Formula, Symmetry, Functional, Result
Ca2Mg3Au2, "C2/m, monoclinic", DFT-r2SCAN, modulus of elasticity in shear 24.2 GPa; Young's modulus E 62.4 GPa; Poisson's ratio 0.29; calculated density 5.46 g/cc; bulk modulus under hydrostatic loading 48.4 GPa; universal anisotropy index A^U 0.75
ZnSnP4O12, C2/c, DFT-r2SCAN, modulus of elasticity in shear 21.8 GPa; Young's modulus E 56.6 GPa; Poisson's ratio 0.30; calculated density 3.52 g/cc; bulk modulus under hydrostatic loading 41.5 GPa; universal anisotropy index A^U 2.8
Pd2PtBi6, "P-31m, trigonal", r2SCAN+rVV10, modulus of elasticity in shear 25.1 GPa; Young's modulus E 68.4 GPa; Poisson's ratio 0.36; calculated density 11.5 g/cc; bulk modulus under hydrostatic loading 81.1 GPa; universal anisotropy index A^U 1.8
RbMgAuSe2, Cmme, r2SCAN+rVV10, modulus of elasticity in shear 9.5 GPa; Young's modulus E 25.3 GPa; Poisson's ratio 0.33; calculated density 5.59 g/cc; bulk modulus under hydrostatic loading 25.3 GPa; universal anisotropy index A^U 1.9
HfGeSe4, "Cmc2_1, orthorhombic", r2SCAN+rVV10, modulus of elasticity in shear 22.3 GPa; Young's modulus E 54.2 GPa; Poisson's ratio 0.22; calculated density 6.46 g/cc; bulk modulus under hydrostatic loading 27.5 GPa; universal anisotropy index A^U 1.5
Zn2VN3, "Cmc2_1, orthorhombic", DFT-r2SCAN, modulus of elasticity in shear 67 GPa; Young's modulus E 178 GPa
CaSc4Pd5, "P4/mmm, tetragonal", DFT-r2SCAN, modulus of elasticity in shear 38.1 GPa; Young's modulus E 102 GPa; Poisson's ratio 0.33; calculated density 6.70 g/cc; bulk modulus under hydrostatic loading 100 GPa; universal anisotropy index A^U 0.10
Mg30MnVO32, "P4/mmm, tetragonal", r2SCAN+U, modulus of elasticity in shear 131 GPa; Young's modulus E 311 GPa; Poisson's ratio 0.19; calculated density 3.72 g/cc; bulk modulus under hydrostatic loading 167 GPa; universal anisotropy index A^U 0.12